Computed values

* WTi5N3 [P3m1]: PBEsol unit cell volume 109.1 Å³, number of atoms in the cell 9
* Ag8 Co2 Cu3 O10 [Cm]: PBE+U unit cell volume 679.4 Å³, number of atoms in the cell 46
* Ni16 O32 Po1 Si7 [P-43m]: r2SCAN+U unit cell volume 543.2 Å³, number of formula units Z 1
* β-ZrNCl: r2SCAN+D4 unit cell volume (hexagonal axes) 315.2 Å³, number of formula units Z 6
* Ge2 Si2 Ti1 V1 [F222]: PET-MAD-S 1.6 (machine-learned potential) cell volume (24 atoms) 338.1 Å³
* rutile SnO2 [P42/mnm]: PBEsol unit-cell volume (Z = 2) 73.13 Å³
* Co2 F2 Mg1 O10 Si4 [C2/m]: r2SCAN+U+rVV10 unit-cell volume 446.1 Å³, number of atoms in the cell 38
* Ca1 Ga2 Ir1 Pd1 [P4/nmm]: r2SCAN volume of the conventional unit cell 183.7 Å³, number of atoms in the cell 10